Computed values

Q: What does HSE06 + SOC give for hole-type charge carriers in rhombohedral Ti2Ru3As2 (R3m, no. 160)?
A: The peak thermoelectric power factor per relaxation time at room temperature for a thermopower magnitude of 100 μV/K or more is 7.8 ×10¹⁰ W/(m K² s).

Task: estimate the r2SCAN meta-GGA result for Cs3Rb2UO6 (C2/m).
Answer: spin contribution to the total magnetic moment with SOC 0.59 μB per formula unit

Task: estimate the r2SCAN meta-GGA result for tetragonal Ca2Rh3IrSi4 (P-4m2, no. 115).
Answer: G-modulus 48.5 GPa, elastic modulus (E) 131 GPa, ν 0.35, density 6.92 g/cm³, inverse volume compressibility 146 GPa and elastic anisotropy (universal index) 0.24

Task: estimate the r2SCAN meta-GGA result for MnRhAs (P-62m).
Answer: σ_abs/V for a small spherical nanoparticle in water at λ = 400–700 nm 13 μm²/μm³ and σ_abs/V for a small spherical nanoparticle in water at λ = 700–1350 nm 5.3 μm²/μm³